First-principles data

TiRe3S4Se4 in P3m1
functional: PBEsol+DMFT
electronic heat capacity coefficient γ: 27.08 mJ/(mol K²)

CoSi2 (cobalt disilicide) in P4/mmm
functional: PBEsol+DMFT
electronic heat capacity coefficient γ: 5.520 mJ/(mol K²)
experiment: CoSi2 (Fm-3m): Sommerfeld coefficient = 3.69 mJ/(mol K²) (low-temperature specific heat)

TiV2Co6Sn3 in Immm
functional: PBEsol+DMFT
electronic heat capacity coefficient γ: 127.1 mJ/(mol K²)

L21 NbCo2Al
functional: PBEsol+DMFT
electronic heat capacity coefficient γ: 27.020 mJ/(mol K²)